Computed values

Within r2SCAN meta-GGA, Zr4Sn in Imma is found to have an atomic volume of 22 Å^3/atom.
Ag₃PO₄(110) [P4̄3n] on a LaYO₃(100) [Pnma] substrate was studied in r2SCAN+rVV10, where its W_sep equals 1.31 J m-2, its shortest nearest-neighbour distance across the interface equals 2.04 angstrom and its interface dipole potential step ΔV equals -0.55 eV.
Within r2SCAN+U, Ca₂MnHfO₆ in P2₁/c, no. 14 is found to have a Bader partial charge averaged over Ca sites of 1.60 e, a Bader partial charge averaged over Mn sites of 2.05 e, a Bader partial charge averaged over Hf sites of 2.65 e and a Bader partial charge averaged over O sites of -1.32 e.
Within r2SCAN meta-GGA, NbNi6Al in P4/mmm (remark: metallic, and in good metals electrons carry most of the heat) is found to have a carrier thermal conductivity at 300 K according to the Wiedemann–Franz law of 43 W/m-K, a B/G ratio of 1.99, a longitudinal speed of sound of 6.51 km/s, a shear-wave speed cs of 3.57 km/s, a mean sound speed of 3.98 km/s, a θD of 526 K and a κ_min of 1.5 W/m-K.
V₆Mo₅Sn in Immm, no. 71 was studied in r2SCAN meta-GGA, where its principal EFG component Vzz at the Sn site equals 2.92 ×10²¹ V/m² and its Sn-site field-gradient asymmetry parameter equals 0.15.
Within r2SCAN meta-GGA, scheelite-type yttrium arsenate in I4₁/a, no. 88 is found to have a maximum phonon frequency of 892 cm^-1, a highest Γ-point LO phonon wavenumber of 892 cm^-1, an average phonon frequency of 405 cm^-1, a Debye temperature θD from the average phonon frequency of 777 K, a widest gap in the phonon density of states of 195 cm^-1 and a zero-point energy (ZPE) of 75.4 meV atom⁻¹.
Within r2SCAN meta-GGA, Mn₂PtAl in I4̄m2, no. 119 is found to have a Bader partial charge averaged over Mn sites of 0.46 e, a Bader partial charge averaged over Pt sites of -2.46 e and a Bader partial charge averaged over Al sites of 1.54 e.
Within DFT-LDA, TiNiZnIn in F4̄3m, no. 216 (remark: doubtful: it includes the strain energy of another functional's geometry) is found to have an E_form of -0.2 eV/atom.
Within r2SCAN meta-GGA, HgSO4 in Pmn21 (remark: signs depend on the cell's orientation) is found to have a piezoelectric stress constant (e15) of -0.45 C/m², a piezoelectric stress constant (e24) of -0.09 C/m², a piezoelectric stress constant (e31) of -0.46 C/m², a piezoelectric stress constant (e32) of -0.02 C/m² and a piezoelectric stress constant (e33) of 0.46 C/m².
TiTaN in P3m1, no. 156 (double counting: fixed, bands: r2scan, kelvin: 600) was studied in r2SCAN+DMFT at 600 K with a fixed double counting, paramagnetic, where its DMFT-calculated electronic gap of the paramagnet equals 0.0 eV, its ratio of the DMFT effective mass to the band mass equals 1.08, its DMFT-calculated electronic heat capacity coefficient per f.u. equals 1.8 mJ/(mol K²), its largest screened local moment along one axis from paramagnetic DMFT equals 0.00 μ_B and its maximum instantaneous local moment along a single axis (DMFT) equals 1.505 μ_B.
Pd8InBi2 in Immm was studied in r2SCAN meta-GGA, where its elastic shear modulus equals 37.6 GPa, its Young modulus equals 103 GPa, its Poisson's ratio equals 0.37, its density ρ equals 11.8 g/cm^3, its B equals 136 GPa and its universal elastic anisotropy index equals 0.76.
Within HSE12s, AlSiCN in P3m1, no. 156 ((112̄0) plane strained biaxially by +3%) is found to have a theoretical bandgap energy of 4.1 eV.
SrZnSn(PO₄)₂ in P1̄, no. 2 was studied in r2SCAN meta-GGA, where its effective mass of electrons at an angle of 5° to the crystallographic a axis equals 0.88 m_e, its effective electron mass along a direction 18° from [010] equals 11 m_e and its me* at 18° from the ab-plane normal equals 29 m_e.
Within r2SCAN+rVV10, LiUI₄Cl₂ in C2, no. 5 is found to have a principal EFG component Vzz at the Li site of 0.073 ×10²¹ V/m², a Li-site field-gradient asymmetry parameter of 0.12, a Li NQCC (absolute value) of 0.070 MHz, a highest Li NQR frequency of 0.035 MHz, a principal EFG component Vzz at the Cl site of -3.24 ×10²¹ V/m² and a Cl-site field-gradient asymmetry parameter of 0.85.
Within GGA-PBEsol, Na₂Li₂CaP₂ in R3̄m, no. 166 (under uniaxial strain of -1.6% in the [11̄00] direction) is found to have a lowest zone-centre optic mode frequency (negative when imaginary) of 133.0 cm^-1.
Within r2SCAN meta-GGA, RbScO₂ in P6₃/mmc, no. 194 (under uniaxial strain of +1% in the [11̄00] direction) is found to have a static k value of 17.
Within r2SCAN meta-GGA, Nd3Os4Ge13 in Pm-3n is found to have a bulk modulus B0 of 124 GPa.
ordered Mg₀.₅Zn₀.₅S in R3m, no. 160 was studied in HSE06 hybrid DFT, where its theoretical Eg^dir equals 3.64 eV and its theoretical band gap with SOC equals 3.62 eV.
Within r2SCAN meta-GGA, V2Co3Ru in Cmmm is found to have a V–Co nearest-neighbor distance of 2.52 angstrom and a Co–Ru nearest-neighbor distance of 2.54 angstrom.
the interface of SrTiO₃ with Ba₀.₅Sr₀.₅GeO₃, strained to SrTiO₃ (001) was studied in a dielectric-dependent hybrid + spin-orbit coupling, where its valence band lineup (SrTiO₃ measured from Ba₀.₅Sr₀.₅GeO₃) equals 0.038 eV, its theoretical bandgap of SrTiO₃ equals 3.447 eV and its theoretical bandgap of Ba₀.₅Sr₀.₅GeO₃ equals 1.416 eV.
A (0 0 1) slab of NaY(PO₄)F in C2/m, no. 12 (outermost layer half a plane of Na₂O₂, subsurface PO) was studied in r2SCAN meta-GGA, where its specific surface energy equals 0.7 J m-2.
Within r2SCAN meta-GGA, Mg₂TiAl₅ in I4/mmm, no. 139 (remark: metallic, and in good metals electrons carry most of the heat) is found to have a B/G ratio of 1.78, a longitudinal speed of sound of 7.21 km/s, a shear-wave speed cs of 4.08 km/s, a mean sound speed of 4.54 km/s, a θD of 526 K and a κ_min of 1.3 W/m-K.
VInSbF₆ in P3, no. 143 ((0001) plane strained biaxially by +1%) was studied in rVV10 (remark: without LO-TO splitting), where its top zone-centre optical mode equals 390 cm^-1.
amorphous 92.5HfO₂–7.5La₂O₃ (mol%) was studied in r2SCAN+rVV10 (remark: a learned potential made the glass; this method failed its lab check; its conductivities tend to be low), where its thermal conductivity (Allen-Feldman, 600 K) equals 0.973 W/m-K.